Computed values

AgZnCr4Se8 (silver zinc chromium selenide) in F-43m by DFT (r2SCAN) -> magnetic moment at the Ag site -0.08 Bohr magnetons, magnetic moment at the Cr site 2.90 Bohr magnetons
Rb2Nb(IO3)6 in R-3 by DFT (r2SCAN) -> magnetic moment at the Nb site 0.41 Bohr magnetons
YFeGe (yttrium iron germanide) in I4/mmm by DFT (r2SCAN) -> magnetic moment at the Y site -0.21 Bohr magnetons, magnetic moment at the Fe site 2.81 Bohr magnetons, magnetic moment at the Ge site -0.03 Bohr magnetons
Y5Si2Te2 in Cmce by r2SCAN+rVV10 -> magnetic moment at the Si site -0.04 Bohr magnetons
K2TaCl6 (potassium tantalum chloride) in Fm-3m by r2SCAN+rVV10 -> magnetic moment at the Ta site 0.55 Bohr magnetons
K6FeCl8 in Immm by r2SCAN+U+rVV10 -> magnetic moment at the Fe site 3.66 Bohr magnetons
NaBaPdF6 in C2 by DFT (r2SCAN) -> magnetic moment at the Pd site 0.61 Bohr magnetons
Ba2Bi2CuMgF14 in C2/c by r2SCAN+U -> magnetic moment at the Cu site 0.80 Bohr magnetons
Sc2Mn5B4 in Fmmm by DFT (r2SCAN) -> magnetic moment at the Sc site -0.21 Bohr magnetons, magnetic moment at the B site -0.14 Bohr magnetons
TiCoRhSi (titanium cobalt rhodium silicide) in F-43m by DFT (r2SCAN) -> magnetic moment at the Ti site 0.09 Bohr magnetons, magnetic moment at the Co site 1.59 Bohr magnetons, magnetic moment at the Rh site 0.33 Bohr magnetons, magnetic moment at the Si site 0.04 Bohr magnetons
MnFe3Al intermetallic in P21/c by DFT (r2SCAN) -> magnetic moment at the Mn site 3.32 Bohr magnetons, magnetic moment at the Al site -0.13 Bohr magnetons
CsPbFe2Cl8 (cesium lead iron chloride) in P-1 by r2SCAN+U+rVV10 -> magnetic moment at the Fe site 3.71 Bohr magnetons
FeSn3(PO4)6 in R3 by r2SCAN+U -> magnetic moment at the Fe site 4.05 Bohr magnetons
MnPt6In in P4/mmm by DFT (r2SCAN) -> magnetic moment at the Mn site 4.06 Bohr magnetons
Fr2NaEuF6 in Fm-3m by DFT (r2SCAN) -> magnetic moment at the Eu site 5.88 Bohr magnetons
Li8YO6 in R-3 by DFT (r2SCAN) -> magnetic moment at the O site 0.15 Bohr magnetons